DFT results

1. YSc2In3S6 (space group C2/m): r²SCAN lowest optical phonon at the zone centre (negative if imaginary) -33.94 cm⁻¹
2. Ba2AgO (space group P21/c): r2SCAN+rVV10 states at the Fermi level per eV per atom of its element (Ba 5d) 0.70, states at the Fermi level per eV per atom of its element (Ag 4d) 0.023, states at the Fermi level per eV per atom of its element (O 2p) 0.054
3. hexagonal ScRuSi, neutral vacancy on the Si sublattice, site 2d at 1/3 2/3 0.5, Si-rich: r²SCAN unrelaxed formation energy 3.37 eV
4. CaSc3Au4 (space group R-3m): r²SCAN colour CIELAB (L*) 69, colour CIELAB (a*) 12, colour CIELAB (b*) 9, colour CIELAB (C*) 15
5. B20 CrSi(110) surface, terminated by a half layer of Si, with Si and CrSi beneath: r²SCAN work function 4.7 eV; vs measured: CrSi (P213): work function = 3.47 eV (298 K)
6. LaIn2Bi2 (space group Cmcm): r2SCAN+rVV10 absorption of a small sphere in water (400 to 700 nm) 12 μm²/μm³, absorption of a small sphere in water (700 to 1350 nm) 2.9 μm²/μm³
7. tetragonal Hf₂ZrNbN₄ (space group P4mm): GGA-PBEsol elastic constant C33 602.7 GPa, elastic constant C44 113.2 GPa, Poisson's ratio (Hill average) 0.263, longitudinal speed of sound in a polycrystal 6.769 km/s, transverse speed of sound in a polycrystal 3.840 km/s, elastic Debye temperature 566.7 K
8. rhombohedral BaZrSb₂ (space group R3̄m): r2SCAN+rVV10 reflectance (450 nm) 39 %, reflectance (550 nm) 31 %, reflectance (633 nm) 36 %, reflectance (650 nm) 38 %